orthorhombic VAg2 (space group Cmcm) by DFT-r2SCAN (remark: not the ground state) => net magnetic moment per formula unit 2.60 μB
Ti2TaO6 (space group C2/m) by r²SCAN+U => total spin moment 0.00 μB/formula unit
rhombohedral PFeNi2O6 (space group R3) by DFT (LDA) (remark: another spin order may be lower) => total spin moment 5.02 μB per formula unit
ScMg3 (space group Fm-3m) by DFT-r2SCAN => net magnetic moment 0.00 μB/formula unit
hexagonal CeCuSn (space group P63/mmc) by DFT-r2SCAN (remark: the magnetic order is undecided) => net magnetic moment 1.04 μB per formula unit
TaS (space group R-3m) by r²SCAN+rVV10 => total magnetic moment 0.00 μB/formula unit
orthorhombic AgTe (space group Pbca) by DFT-PBE => net moment 0.00 μB per formula unit
V2Sn3Se10 (space group C2/m) by r²SCAN+D3(BJ) (remark: another spin order may be lower) => net magnetic moment per formula unit 2.02 μB